Simulation summary

compound	symmetry	theory	volume of the unit cell (hexagonal axes) [Å³]	number of formula units Z
RhScAl2S6	No. 148	r2SCAN+D3(BJ)	547.0	3